- BaAgAuGeSe4 in C2, holes: HSE06 with spin–orbit coupling 300 K Seebeck coefficient when doped to 1e+18 carriers per cubic centimeter 369 uV/K, 300 K Seebeck coefficient when doped to 1e+19 carriers per cubic centimeter 182 uV/K, 300 K Seebeck coefficient when doped to 1e+20 carriers per cubic centimeter 54 uV/K
- Ba2MgBi2 in Ibam, holes: HSE06 with spin–orbit coupling 300 K Seebeck coefficient when doped to 1e+18 carriers per cubic centimeter 421 uV/K, 300 K Seebeck coefficient when doped to 1e+19 carriers per cubic centimeter 236 uV/K, 300 K Seebeck coefficient when doped to 1e+20 carriers per cubic centimeter 99 uV/K, 300 K Seebeck coefficient when doped to 1e+21 carriers per cubic centimeter 30 uV/K
- BaSb3 in No. 12, mobile holes (h⁺): r2SCAN with spin–orbit coupling (remark: The undoped crystal's own electrons and holes change the coefficient by 10 μV/K or more up to 10²⁰ per cm³ at 300 K, up to 10²⁰ at 600 K and up to 10²¹ at 900 K, and the second set's often at heavier doping and lower temperature too. Those values, of which some even have their sign reversed, hang on the overlap, and on giving electrons and holes the same relaxation time. r2SCAN can close a real gap. HSE06 gives these bands no gap) 300 K Seebeck coefficient when doped to 1e+18 carriers per cubic centimeter 2 uV/K, 300 K Seebeck coefficient when doped to 1e+19 carriers per cubic centimeter 2 uV/K, 300 K Seebeck coefficient when doped to 1e+20 carriers per cubic centimeter 3 uV/K, 300 K Seebeck coefficient when doped to 1e+21 carriers per cubic centimeter 3 uV/K
- Sr2Ti7O16 in No. 148, mobile holes (h⁺): r2SCAN with spin–orbit coupling 300 K Seebeck coefficient when doped to 1e+18 carriers per cubic centimeter 714 uV/K, 300 K Seebeck coefficient when doped to 1e+19 carriers per cubic centimeter 516 uV/K, 300 K Seebeck coefficient when doped to 1e+20 carriers per cubic centimeter 321 uV/K, 300 K Seebeck coefficient when doped to 1e+21 carriers per cubic centimeter 146 uV/K